DFT results

Y6Ge3S14 (P3), electrons
functional: r2SCAN+SOC
Seebeck coefficient α for a doping density of 1e+18/cm³ at 300 K: -572 uV/K
Seebeck coefficient α for a doping density of 1e+19/cm³ at 300 K: -376 uV/K
Seebeck coefficient α for a doping density of 1e+20/cm³ at 300 K: -190 uV/K
Seebeck coefficient α for a doping density of 1e+21/cm³ at 300 K: -47 uV/K

RbAu(SO4)2 (P-1), holes
functional: HSE06+SOC
Seebeck coefficient α for a doping density of 1e+18/cm³ at 300 K: 650 uV/K
Seebeck coefficient α for a doping density of 1e+19/cm³ at 300 K: 452 uV/K
Seebeck coefficient α for a doping density of 1e+20/cm³ at 300 K: 258 uV/K
Seebeck coefficient α for a doping density of 1e+21/cm³ at 300 K: 95 uV/K

arsenopyrite-type RuSbTe (P21/c), electrons
functional: HSE06+SOC
Seebeck coefficient α for a doping density of 1e+18/cm³ at 300 K: -674 uV/K
Seebeck coefficient α for a doping density of 1e+19/cm³ at 300 K: -476 uV/K
Seebeck coefficient α for a doping density of 1e+20/cm³ at 300 K: -283 uV/K
Seebeck coefficient α for a doping density of 1e+21/cm³ at 300 K: -117 uV/K

Sr3Ca3SnS8 (R-3m), holes
functional: r2SCAN+SOC
Seebeck coefficient α for a doping density of 1e+18/cm³ at 300 K: 561 uV/K
Seebeck coefficient α for a doping density of 1e+19/cm³ at 300 K: 365 uV/K
Seebeck coefficient α for a doping density of 1e+20/cm³ at 300 K: 185 uV/K
Seebeck coefficient α for a doping density of 1e+21/cm³ at 300 K: 82 uV/K

YGa2BO6 (C2/c), electrons
functional: HSE06+SOC
Seebeck coefficient α for a doping density of 1e+18/cm³ at 300 K: -395 uV/K
Seebeck coefficient α for a doping density of 1e+19/cm³ at 300 K: -206 uV/K
Seebeck coefficient α for a doping density of 1e+20/cm³ at 300 K: -65 uV/K

MgTiF6 (R-3), electrons
functional: r2SCAN+SOC
remark: The electrons are so heavy that they may hop rather than move in bands, which the calculation assumes
Seebeck coefficient α for a doping density of 1e+18/cm³ at 300 K: -902 uV/K
Seebeck coefficient α for a doping density of 1e+19/cm³ at 300 K: -703 uV/K
Seebeck coefficient α for a doping density of 1e+20/cm³ at 300 K: -505 uV/K
Seebeck coefficient α for a doping density of 1e+21/cm³ at 300 K: -306 uV/K

BaAl2Te4 (Cccm), electrons
functional: HSE06+SOC
Seebeck coefficient α for a doping density of 1e+18/cm³ at 300 K: -346 uV/K
Seebeck coefficient α for a doping density of 1e+19/cm³ at 300 K: -162 uV/K
Seebeck coefficient α for a doping density of 1e+20/cm³ at 300 K: -46 uV/K

KNaMoO2F4 (P4/nmm), holes
functional: r2SCAN+SOC
remark: The holes are so heavy that they may hop rather than move in bands, which the calculation assumes
Seebeck coefficient α for a doping density of 1e+18/cm³ at 300 K: 768 uV/K
Seebeck coefficient α for a doping density of 1e+19/cm³ at 300 K: 569 uV/K
Seebeck coefficient α for a doping density of 1e+20/cm³ at 300 K: 371 uV/K
Seebeck coefficient α for a doping density of 1e+21/cm³ at 300 K: 176 uV/K

SrGa2Se4 (Cccm), electrons
functional: HSE06+SOC
Seebeck coefficient α for a doping density of 1e+18/cm³ at 300 K: -359 uV/K
Seebeck coefficient α for a doping density of 1e+19/cm³ at 300 K: -173 uV/K
Seebeck coefficient α for a doping density of 1e+20/cm³ at 300 K: -59 uV/K

PbFCl-type SmOCl, electrons
functional: r2SCAN+SOC
Seebeck coefficient α for a doping density of 1e+18/cm³ at 300 K: -410 uV/K
Seebeck coefficient α for a doping density of 1e+19/cm³ at 300 K: -219 uV/K
Seebeck coefficient α for a doping density of 1e+20/cm³ at 300 K: -71 uV/K
Seebeck coefficient α for a doping density of 1e+21/cm³ at 300 K: -57 uV/K

Sc(IO3)3 (R-3), holes
functional: HSE06+SOC
remark: The holes are so heavy that they may hop rather than move in bands, which the calculation assumes
Seebeck coefficient α for a doping density of 1e+18/cm³ at 300 K: 768 uV/K
Seebeck coefficient α for a doping density of 1e+19/cm³ at 300 K: 569 uV/K
Seebeck coefficient α for a doping density of 1e+20/cm³ at 300 K: 371 uV/K
Seebeck coefficient α for a doping density of 1e+21/cm³ at 300 K: 175 uV/K

Li7TaO6 (R3), holes
functional: r2SCAN+SOC
Seebeck coefficient α for a doping density of 1e+18/cm³ at 300 K: 607 uV/K
Seebeck coefficient α for a doping density of 1e+19/cm³ at 300 K: 410 uV/K
Seebeck coefficient α for a doping density of 1e+20/cm³ at 300 K: 222 uV/K
Seebeck coefficient α for a doping density of 1e+21/cm³ at 300 K: 99 uV/K

D024 HfPd3 (P63/mmc), holes
functional: r2SCAN+SOC
remark: The undoped crystal's own electrons and holes change the coefficient by 10 μV/K or more up to 10²¹ per cm³ at 300 K, up to 10²¹ at 600 K and up to 10²¹ at 900 K, and the second set's often at heavier doping and lower temperature too. Those values hang on the overlap, and on giving electrons and holes the same relaxation time. HSE06 gives these bands no gap
Seebeck coefficient α for a doping density of 1e+18/cm³ at 300 K: 2 uV/K
Seebeck coefficient α for a doping density of 1e+19/cm³ at 300 K: 2 uV/K
Seebeck coefficient α for a doping density of 1e+20/cm³ at 300 K: 2 uV/K
Seebeck coefficient α for a doping density of 1e+21/cm³ at 300 K: 2 uV/K

Ca3TeS2 (P-3m1), holes
functional: HSE06+SOC
Seebeck coefficient α for a doping density of 1e+18/cm³ at 300 K: 443 uV/K
Seebeck coefficient α for a doping density of 1e+19/cm³ at 300 K: 251 uV/K
Seebeck coefficient α for a doping density of 1e+20/cm³ at 300 K: 87 uV/K
Seebeck coefficient α for a doping density of 1e+21/cm³ at 300 K: 17 uV/K

rock-salt KF, electrons
functional: r2SCAN+SOC
Seebeck coefficient α for a doping density of 1e+18/cm³ at 300 K: -416 uV/K
Seebeck coefficient α for a doping density of 1e+19/cm³ at 300 K: -224 uV/K
Seebeck coefficient α for a doping density of 1e+20/cm³ at 300 K: -74 uV/K

α-K2ZnBr4, holes
functional: r2SCAN+SOC
Seebeck coefficient α for a doping density of 1e+18/cm³ at 300 K: 591 uV/K
Seebeck coefficient α for a doping density of 1e+19/cm³ at 300 K: 394 uV/K
Seebeck coefficient α for a doping density of 1e+20/cm³ at 300 K: 208 uV/K
Seebeck coefficient α for a doping density of 1e+21/cm³ at 300 K: 77 uV/K